{"formula": "La2CoPt3Ge4", "sg": "P-4m2, #115", "case": "opposite spins on successive (110) layers", "xc": "r2SCAN", "magnetic moment [μB/atom]": 0.0}
{"formula": "LaNiPd2Ga4", "sg": "R-3m, #166", "xc": "r2SCAN", "plasma energy ħω_p [eV]": 4.86, "r.m.s. Fermi speed [×10⁵ m/s]": 5.78, "ρλ [×10⁻¹⁶ Ω m²]": 13.0, "ħω_p,min [eV]": 2.88, "Drude plasma energy (maximum over directions) [eV]": 5.59, "best-axis ρλ [×10⁻¹⁶ Ω m²]": 10.1}